{"formula": "Mn2FeIn", "sg": "F-43m", "xc": "HSE12", "remark": "not the ground state", "calculated band gap [eV]": 0.00}
{"formula": "NaYP2S6", "sg": "C2", "xc": "DD-r2SCANH with spin-orbit coupling", "calculated band gap [eV]": 4.20}
{"formula": "PdTi6S12", "sg": "C2/m", "xc": "HSE06", "calculated band gap [eV]": 0.00}
{"formula": "AgTeI₃", "sg": "P1", "xc": "r2SCAN+rVV10", "calculated band gap [eV]": 0.88}